We ran r²SCAN+U on Mn2ScInO6 [R3] (at a temperature of 300 K) and found that its phononic part of the thermal conductivity for heat flow along the crystallographic a axis is 8.2 W m⁻¹ K⁻¹, its b-axis lattice thermal conductivity is 8.2 W m⁻¹ K⁻¹ and its lattice thermal conductivity κl in the c direction is 8.5 W m⁻¹ K⁻¹. When La3B2N3 [P2/m] is calculated with r2SCAN meta-GGA, the elastic stiffness C46 is 1.4 GPa. When Sr3CaGe8 [R32] is calculated with r2SCAN meta-GGA, the total magnetic moment per atom is 0.0 μB per atom. We ran r²SCAN+rVV10 on TlCaBrCl2 [Cmcm] and found that its zz component of the Tl electric-field-gradient tensor in its principal axis system is 4.40 ×10²¹ V/m², its Tl quadrupolar asymmetry parameter ηQ is 0.83, its zz component of the Ca electric-field-gradient tensor in its principal axis system is -1.15 ×10²¹ V/m², its Ca quadrupolar asymmetry parameter ηQ is 0.50, its Ca quadrupolar coupling constant CQ (absolute value) is 1.14 MHz and its position of the highest-frequency peak in the calcium NQR spectrum is 0.237 MHz. We ran r²SCAN+rVV10 with HSE06 band edges on O at the S position in berndtite (SnS2) [P-3m1] (in the growth regime where the defect forms most readily) and found that its defect formation enthalpy with the Fermi energy at midgap is 0.71 eV. When Ba3HfSn2O9 [P-3m1] is calculated with SevenNet-l3i5 (machine-learned potential), the VRH shear modulus G is 92.21 GPa, the Young's modulus (Voigt–Reuss–Hill average) is 228.8 GPa, the C11 is 268.9 GPa, the C12 is 85.30 GPa, the C13 is 86.58 GPa and the C33 is 268.9 GPa. When electrons in PbTe [P63/mmc] is calculated with HSE06+SOC, the 900 K Seebeck coefficient when doped to 1e+18 carriers per cubic centimeter is 1 μV K⁻¹ and the 900 K Seebeck coefficient when doped to 1e+20 carriers per cubic centimeter is -57 μV K⁻¹. When CB electrons in MgCd3Te4 [Amm2] is calculated with HSE06+SOC, the peak thermoelectric power factor per relaxation time at 300 K is 1.4 ×10¹⁰ W/(m K² s), the peak thermoelectric power factor per relaxation time at 600 K is 3.8 ×10¹⁰ W/(m K² s) and the peak thermoelectric power factor per relaxation time at 900 K is 6.7 ×10¹⁰ W/(m K² s).